At the r2SCAN with HSE06 band edges level, Mg replacing Cu (Mg_Cu) in AgCuHgSiSe4 (space group I-4, no. 82) (in the growth that favours it most) (remark: further charges may be stable) shows a formation energy in the +1 charge state with the Fermi level at the valence band maximum of -0.28 eV and a formation energy in the 0 charge state with the Fermi level at the valence band maximum of 0.56 eV. According to r2SCAN+rVV10 with HSE06 band edges, interstitial Bi in CaMg2Bi2 (space group P-3m1) (in the growth that favours it most) (remark: further charges may be stable) has a formation energy in the +3 charge state with the Fermi level at the valence band maximum of 2.03 eV, a formation energy in the +2 charge state with the Fermi level at the valence band maximum of 2.11 eV, a formation energy in the +1 charge state with the Fermi level at the valence band maximum of 2.33 eV, a formation energy in the -1 charge state with the Fermi level at the valence band maximum of 3.34 eV, a formation energy in the -2 charge state with the Fermi level at the valence band maximum of 4.80 eV and a formation energy in the -3 charge state with the Fermi level at the valence band maximum of 6.16 eV. According to r2SCAN+rVV10 with HSE06 band edges, N replacing Se (N_Se) in γ-Sr2GeSe4 (site 4b at 0.25 0.08 0.81, in the growth that favours it most) has a formation energy in the +2 charge state with the Fermi level at the valence band maximum of 2.85 eV, a formation energy in the +1 charge state with the Fermi level at the valence band maximum of 3.00 eV, a formation energy in the 0 charge state with the Fermi level at the valence band maximum of 3.32 eV and a formation energy in the -1 charge state with the Fermi level at the valence band maximum of 4.17 eV. At the r2SCAN with HSE06 band edges level, Hf replacing Y (Hf_Y) in Y2(CN2)3 (space group C2/m, no. 12) (in equilibrium with the phases into which the crystal would decompose) (remark: further charges may be stable) shows a formation energy in the -1 charge state with the Fermi level at the valence band maximum of 6.49 eV. According to r2SCAN with HSE06 band edges, a native Mg interstitial (Mg_i) in MgZrN2 (space group I4_1/amd, no. 141) (in the growth that favours it most) (remark: further charges may be stable) has a formation energy in the +2 charge state with the Fermi level at the valence band maximum of 1.57 eV, a formation energy in the +1 charge state with the Fermi level at the valence band maximum of 3.16 eV and a formation energy in the 0 charge state with the Fermi level at the valence band maximum of 4.75 eV. According to r2SCAN with HSE06 band edges, a Sm-on-In substitution in rhombohedral indium(III) fluoride (space group R-3c, rhombohedral) (in the growth environment that most promotes this defect) has a formation energy in the +1 charge state with the Fermi level at the valence band maximum of -1.17 eV and a formation energy in the 0 charge state with the Fermi level at the valence band maximum of 0.82 eV. At the r2SCAN with HSE06 band edges level, Si replacing Ga (Si_Ga) in ZnGa4As4S (space group R3m, no. 160) (site 3a at 0 0 0.6, in the growth that favours it most) shows a formation energy in the +1 charge state with the Fermi level at the valence band maximum of -0.57 eV and a formation energy in the 0 charge state with the Fermi level at the valence band maximum of 0.85 eV. At the r2SCAN with HSE06 band edges level, Ga on the Zn site (Ga_Zn) in ZnGa2O4 (space group Imma, no. 74) (in the growth that favours it most) shows a formation energy in the +1 charge state with the Fermi level at the valence band maximum of -3.09 eV and a formation energy in the 0 charge state with the Fermi level at the valence band maximum of 0.25 eV. At the r2SCAN with HSE06 band edges level, F replacing O (F_O) in Ba2HfTiO6 (space group P4mm, no. 99) (site 1b at 0.5 0.5 0.96, in the growth that favours it most) (remark: further charges may be stable) shows a formation energy in the +1 charge state with the Fermi level at the valence band maximum of -3.46 eV and a formation energy in the 0 charge state with the Fermi level at the valence band maximum of 0.02 eV. According to r2SCAN+rVV10 with HSE06 band edges, Te vacancy in Al2Te5 (space group C2/m) (site 4i at 0.41 0 0.12, in the growth that favours it most) (remark: further charges may be stable) has a formation energy in the 0 charge state with the Fermi level at the valence band maximum of 1.20 eV, a formation energy in the -1 charge state with the Fermi level at the valence band maximum of 2.08 eV and a formation energy in the -2 charge state with the Fermi level at the valence band maximum of 3.07 eV. At the r2SCAN+rVV10 with HSE06 band edges level, Sb vacancy in InGaAlSb3 (space group Imm2) (site 2b at 0 0.5 0.91, in the growth that favours it most) (remark: further charges may be stable) shows a formation energy in the +1 charge state with the Fermi level at the valence band maximum of 1.80 eV, a formation energy in the 0 charge state with the Fermi level at the valence band maximum of 2.14 eV, a formation energy in the -1 charge state with the Fermi level at the valence band maximum of 2.41 eV, a formation energy in the -2 charge state with the Fermi level at the valence band maximum of 3.15 eV and a formation energy in the -3 charge state with the Fermi level at the valence band maximum of 4.31 eV. At the r2SCAN with HSE06 band edges level, Ni replacing Mg (Ni_Mg) in Ag2MgSiSe3S (space group Cm, no. 8) (in the growth that favours it most) shows a formation energy in the +2 charge state with the Fermi level at the valence band maximum of 0.87 eV, a formation energy in the +1 charge state with the Fermi level at the valence band maximum of 0.56 eV, a formation energy in the 0 charge state with the Fermi level at the valence band maximum of 0.40 eV, a formation energy in the -1 charge state with the Fermi level at the valence band maximum of 1.64 eV and a formation energy in the -2 charge state with the Fermi level at the valence band maximum of 4.39 eV. According to r2SCAN with HSE06 band edges, F replacing O (F_O) in Sc2(SeO3)2(SeO4) (space group P2_1/c, no. 14) (site 4e at 0.23 0.53 0.48, in equilibrium with the phases into which the crystal would decompose) has a formation energy in the +1 charge state with the Fermi level at the valence band maximum of -1.01 eV, a formation energy in the 0 charge state with the Fermi level at the valence band maximum of 1.69 eV and a formation energy in the -1 charge state with the Fermi level at the valence band maximum of 5.02 eV. According to r2SCAN with HSE06 band edges, the Pb vacancy (Vac_Pb) in PbVSbO6 (space group P312, no. 149) (in the growth that favours it most) (remark: further charges may be stable; The perfect crystal gains by a distortion that a defect or a carrier set off in another calculation, so it is probably unstable at 0 K, and these numbers are for the undistorted form) has a formation energy in the +2 charge state with the Fermi level at the valence band maximum of 2.14 eV, a formation energy in the 0 charge state with the Fermi level at the valence band maximum of 3.01 eV and a formation energy in the -2 charge state with the Fermi level at the valence band maximum of 3.44 eV. According to r2SCAN with HSE06 band edges, Sb on Te's site in SrSnTeO6 (space group P312) (in the growth that favours it most) (remark: further charges may be stable) has a formation energy in the 0 charge state with the Fermi level at the valence band maximum of 1.77 eV and a formation energy in the -1 charge state with the Fermi level at the valence band maximum of 3.53 eV. According to r2SCAN with HSE06 band edges, the Si vacancy (V_Si) in TiFeRuSi (space group F-43m, no. 216) (in the growth that favours it most) (remark: further charges may be stable) has a formation energy in the -4 charge state with the Fermi level at the valence band maximum of 5.59 eV. At the r2SCAN with HSE06 band edges level, vanadium on the Zn site in Zn4V2O9 (space group P2_1, no. 4) (site 2a at 0.28 0.7 0.39, in the growth that favours it most) shows a formation energy in the +3 charge state with the Fermi level at the valence band maximum of -6.13 eV, a formation energy in the +2 charge state with the Fermi level at the valence band maximum of -4.25 eV, a formation energy in the +1 charge state with the Fermi level at the valence band maximum of -1.95 eV and a formation energy in the 0 charge state with the Fermi level at the valence band maximum of 1.14 eV. At the r2SCAN with HSE06 band edges level, F replacing S (F_S) in spinel MgSc2S4 (in the growth that favours it most) shows a formation energy in the +1 charge state with the Fermi level at the valence band maximum of -0.71 eV and a formation energy in the 0 charge state with the Fermi level at the valence band maximum of 1.88 eV. At the r2SCAN with HSE06 band edges level, a H interstitial (H_i) in Na5Hf2F13 (space group C2/m, no. 12) (in the growth that favours it most) shows a formation energy in the +1 charge state with the Fermi level at the valence band maximum of -3.43 eV, a formation energy in the 0 charge state with the Fermi level at the valence band maximum of 3.29 eV and a formation energy in the -1 charge state with the Fermi level at the valence band maximum of 8.35 eV. According to r2SCAN with HSE06 band edges, Zr replacing Sc (Zr_Sc) in ordered Sc0.25Ga0.75N (space group Cm, no. 8) (in the growth that favours it most) (remark: further charges may be stable) has a formation energy in the +1 charge state with the Fermi level at the valence band maximum of -2.03 eV and a formation energy in the 0 charge state with the Fermi level at the valence band maximum of 1.33 eV. At the r2SCAN+rVV10 with HSE06 band edges level, Ag on Hg's site in Ag2HgSnSe4 (space group Pmn21) (in the growth that favours it most) shows a formation energy in the 0 charge state with the Fermi level at the valence band maximum of 0.52 eV and a formation energy in the -1 charge state with the Fermi level at the valence band maximum of 0.58 eV. At the r2SCAN+rVV10 with HSE06 band edges level, O replacing Cl (O_Cl) in Mg(NH3)2Cl2 (space group C2/m, no. 12) (in equilibrium with the phases into which the crystal would decompose) (remark: The perfect crystal gains by a distortion that a defect or a carrier set off in another calculation, so it is probably unstable at 0 K, and these numbers are for the undistorted form) shows a formation energy in the +1 charge state with the Fermi level at the valence band maximum of 2.03 eV, a formation energy in the 0 charge state with the Fermi level at the valence band maximum of 3.32 eV and a formation energy in the -1 charge state with the Fermi level at the valence band maximum of 6.01 eV. According to r2SCAN with HSE06 band edges, Ge replacing P (Ge_P) in Cu4SiP8 (space group I4_1/a, no. 88) (site 16f at 0.15 0.48 0.1, in the growth that favours it most) has a formation energy in the 0 charge state with the Fermi level at the valence band maximum of 1.22 eV and a formation energy in the -1 charge state with the Fermi level at the valence band maximum of 1.38 eV. According to r2SCAN+rVV10 with HSE06 band edges, S on Se's site in AlSiSe3 (space group P-31m) (in the growth that favours it most) has a formation energy in the 0 charge state with the Fermi level at the valence band maximum of 0.19 eV, a formation energy in the -1 charge state with the Fermi level at the valence band maximum of 2.85 eV and a formation energy in the -2 charge state with the Fermi level at the valence band maximum of 4.60 eV.